Simulation summary

With DFT-HSE06, we obtain for holes trapped by the film itself in amorphous WO$_3$ (avg. over sites) (remark: this method failed its lab check; a learned potential made the glass) a transition level above valence band (+2/+1) of 1.96 eV, a transition level below conduction band (+2/+1) of 1.80 eV, a transition level above valence band (+1/0) of 0.99 eV, a transition level below conduction band (+1/0) of 2.78 eV, a transition level above valence band (+2/0) of 1.47 eV and a transition level below conduction band (+2/0) of 2.29 eV.
Calculations on K$_2$PtS$_2$ (Immm, #71) (at a temperature of 300 K) with DFT-r2SCAN yield a lattice thermal conductivity of 3.9 W/(m K), an isotopically pure lattice thermal conductivity of 3.9 W/(m K), a lattice thermal conductivity in 100 nm grains of 2.9 W/(m K), a lattice thermal diffusivity of 2.4 mm²/s, an isochoric heat capacity of 1.60 MJ/(m³ K) and a heat capacity weighted anharmonic linewidth percent of frequency of 2.0.
With DFT-r2SCAN, we obtain for Ti$_2$Fe$_3$Zn (P6$_3$/mmc, #194) a site moments (Ti) of -1.13 μB, a site moments (Fe) of 2.26 μB and a site moments (Zn) of -0.06 μB.
With LAK, we obtain for ordered Cd$_2$PdGa$_{0.5}$Al$_{0.5}$ (P-6m2, #187) (remark: doubtful: it includes the strain energy of another functional's geometry) an energy of formation of -0.25 eV/atom.
Calculations on PtGeSi (P2$_1$/c, #14) with DFT-r2SCAN yield a unscreened plasma energy of free electrons of 5.02 eV, a least unscreened plasma energy over polarisations of 3.86 eV, a lowest plasmon of 18.11 eV, a plasmonic quality −ε1/ε2 at 633 nm of 0.10, a sunlight absorbed by an opaque piece of 41 % and a daylight through a 10 nm film of 36 %.
Calculations on Y$_5$PdCu$_4$ (P4/mmm, #123) with DFT-r2SCAN yield a states at the Fermi level of 0.61 per eV per atom.
With DFT-r2SCAN, we obtain for LaRu$_2$ (P6$_3$/mmc, #194) a states at the Fermi level of 0.90 per eV per atom.
With DFT-r2SCAN, we obtain for Ti$_3$NiRh$_2$Ga$_3$ (P-62m, #189) a mean Bader charge (Ti) of 1.44 e, a mean Bader charge (Ni) of -0.86 e, a mean Bader charge (Rh) of -1.53 e and a mean Bader charge (Ga) of -0.14 e.
With r²SCAN+rVV10, we obtain for AgMgInTe3 (Cm) a lattice thermal conductivity in its best direction at 300 K by the Boltzmann equation in r2SCAN of 1.88 W/(m K).
Calculations on Cs$_6$SF$_4$ (Cmcm, #63) with r²SCAN + spin-orbit coupling yield a valence spin splitting of 0.00 meV, a valence spin splitting coefficient α of 0.00 eV Å, a conduction spin splitting of 0.00 meV and a conduction spin splitting coefficient α of 0.00 eV Å.
With DFT-r2SCAN, we obtain for MgNb$_2$C (P6$_3$/mmc, #194) an energy of formation of -0.34 eV/atom.
With r²SCAN shifted to the HSE06 gap + spin-orbit coupling, we obtain for Li$_2$PbGeSe$_4$ (Cm, #8) a refractive index at 589 nm (at 58° from a) of 3.19, a refractive index at 589 nm (at 18° from c) of 3.26 and a refractive index at 589 nm (along b) of 3.57.
Calculations on Sr$_2$GeI$_6$ (R-3m, #166) with r²SCAN + spin-orbit coupling yield a valence spin splitting of 0.00 meV, a valence spin splitting coefficient α of 0.00 eV Å, a conduction spin splitting of 0.00 meV and a conduction spin splitting coefficient α of 0.00 eV Å.
With DFT-r2SCAN, we obtain for yttrium aluminum gallium garnet (Y$_3$Ga$_3$Al$_2$O$_{12}$) a calculated band gap of 4.64 eV.
With SevenNet-l3i5 (machine-learned potential), we obtain for LaLuAg$_2$Cu$_2$Zn$_6$ (Imm2, #44) ((010) biaxial strain, ε = +1.6%) a lowest optical phonon at the zone centre (negative if imaginary) of 35.19 cm⁻¹.
With DFT-r2SCAN, we obtain for KYHP$_3$O$_{10}$ (P-1, #2) an elastic constant (C11) of 120 GPa, an elastic constant (C12) of 30.2 GPa, an elastic constant (C13) of 26.0 GPa, an elastic constant (C22) of 76.6 GPa, an elastic constant (C23) of 23.9 GPa and an elastic constant (C33) of 79.8 GPa.
Calculations on SnHg$_3$Se$_4$ (Pmn2$_1$, #31) with DFT-HSE06 yield a volume of 31.4 Å³/atom.
Calculations on MgNiSb (Pnma, #62) with DFT-r2SCAN yield a reflectance (450 nm) of 44 %, a reflectance (550 nm) of 45 %, a reflectance (633 nm) of 37 % and a reflectance (650 nm) of 37 %.
With r²SCAN+U+rVV10, we obtain for RbFe2PdCl8 (C2/m) an energy above hull of 101 meV/atom and a density of 3.00 g/cm³.
Calculations on AgSc$_2$CSn (P4/mmm, #123) with DFT-r2SCAN yield a reflectance at 589 nm of 43.39 %, a refractive index at 589 nm of 2.991, an extinction coefficient at 589 nm of 2.282, a refractive index at 193 nm of 1.405 and an extinction coefficient at 193 nm of 1.773.
With r²SCAN+rVV10, we obtain for CsNaTcI$_6$ (P312, #149) a net moment of 0.00 μB/atom.
Calculations on magnesite (MgCO3) (R-3c) with DFT-PBEsol yield a calculated band gap of 4.96 eV.
Calculations on an AlInN$_2$ (010) [wurtzite (10-10)]/SrMoO$_4$ (101) junction with r²SCAN+rVV10 with HSE06 band edges yield a valence offset (film less substrate) of 1.98 eV and a conduction offset (film less substrate) of -0.68 eV.
Calculations on HfGe2 (Cmcm) with DFT-r2SCAN yield an energy of formation of -0.48 eV/atom.
Calculations on CoNi$_2$Pt (I4/mmm, #139) with DFT-r2SCAN yield a states at the Fermi level of 1.05 per eV per atom.
With DFT-r2SCAN, we obtain for WAl (P4/nmm, #129) an elastic constant (C11) of 328 GPa, an elastic constant (C12) of 137 GPa, an elastic constant (C13) of 137 GPa, an elastic constant (C33) of 316 GPa, an elastic constant (C44) of 153 GPa and an elastic constant (C66) of 144 GPa.
With DFT-r2SCAN, we obtain for Mg$_2$Cr$_3$VS$_8$ (R-3m, #166) an electron mass (in the ab plane) of 3.6 m_e and an electron mass (along c) of 1.2 m_e.
Calculations on S vacancy in Ag2BiSbS4 (Imma) (site 8h at 0 0.0 0.75, in the growth that favours it most) with r²SCAN with HSE06 band edges (remark: further charges may be stable; By its imaginary polar vibration the perfect crystal would distort at 0 K, and these numbers are for the undistorted form) yield a formation energy with Fermi level in mid gap of 0.69 eV.
Calculations on MgNiZn$_4$ (Pmma, #51) with DFT-r2SCAN yield a colour CIELAB (L*) of 84, a colour CIELAB (a*) of -2, a colour CIELAB (b*) of -4 and a colour CIELAB (C*) of 4.
Calculations on 1L-BiI$_3$/1L-SnSe$_2$ with r²SCAN+rVV10 with HSE06 band edges yield an electron barrier from the lower sheet into the upper of 0.400 eV.
With r²SCAN shifted to the HSE06 gap + spin-orbit coupling, we obtain for K3Bi3ZrS8 (R-3m) a calculated onset above band gap of 0.43 eV, an onset of direct absorption at 10 per μm of 2.42 eV, a direct absorption at 589 nm of 0.00 per μm and an efficiency of an ideal solar cell 0.5 μm thick by direct absorption of 12.1 %.
Calculations on CrSeI (I4$_1$md, #109) with r²SCAN+rVV10 yield an energy of formation of -0.71 eV/atom.